Calculated properties

We ran LAK on tetragonal Hf$_{3}$Zn$_{2}$In [P4/mmm] and found that its volume of the unit cell is 119.0 Å³ and its number of formula units Z is 1.
We ran r²SCAN+rVV10 on phenanthrene (C$_{14}$H$_{10}$) and found that its volume of the unit cell is 450.2 Å³ and its number of formula units Z is 2.
When InAlO3 [Cm] is calculated with MACE-MPA-0 (machine-learned potential), the volume of the unit cell is 235.9 Å³ and the number of formula units Z is 4.
When trigonal CsZnGaF$_{6}$ [P312] is calculated with r2SCAN, the volume of the unit cell (Z = 1) is 157.9 Å³.
When rhombohedral ordered In$_{0.5}$Ga$_{1.5}$NAs [R3m] is calculated with PET-OMat-S (machine-learned potential), the volume of the unit cell (hexagonal axes) is 442.5 Å³ and the number of atoms in the cell is 24.
When orthorhombic Sc$_{3}$SbIn$_{2}$F$_{14}$ [Imm2] is calculated with optB88-vdW, the volume of the unit cell (40 atoms) is 614.0 Å³.
We ran r2SCAN on monoclinic MgZnHg$_{2}$SeTe$_{3}$ [Pm] and found that its volume of the unit cell is 250.9 Å³, its number of formula units Z is 1 and its volume per atom is 31.37 Å³.
We ran r2SCAN on Hf6Zr3N [Cmc21] and found that its volume of the unit cell is 832.4 Å³ and its number of atoms in the cell is 40.
When tetragonal YAuP$_{2}$ [I$\bar{4}$m2] is calculated with r2SCAN, the volume of the unit cell is 159.4 Å³ and the number of formula units Z is 2.
We ran r2SCAN on hexagonal Hf$_{5}$Tl$_{2}$B$_{8}$ [P$\bar{6}$m2] and found that its volume of the unit cell is 382.2 Å³, its number of atoms in the cell is 30 and its volume per atom is 12.74 Å³.
We ran PET-OMAD-S+D3(BJ) (machine-learned potential) on HfSSe [P3m1] and found that its volume of the unit cell (3 atoms) is 64.19 Å³.
When orthorhombic Pb$_{3}$Mg$_{2}$Se$_{2}$Te$_{3}$ [Immm] is calculated with MACE-MPA-0 (machine-learned potential), the volume of the unit cell is 598.4 Å³ and the number of formula units Z is 2.
When orthorhombic manganese monophosphide (MnP) [Pnma] is calculated with PBEsol, the volume of the unit cell (8 atoms) is 91.65 Å³.
When orthorhombic CaPtZn [Pnma] is calculated with r2SCAN, the volume of the unit cell (Z = 4) is 235.7 Å³.
We ran r2SCAN on cubic Ti$_{6}$RhZn [Pm$\bar{3}$] and found that its volume of the unit cell (Z = 1) is 127.5 Å³.
We ran r2SCAN on trigonal BiCo$_{2}$O$_{6}$ [P$\bar{3}$1m] and found that its volume of the unit cell (Z = 1) is 94.50 Å³.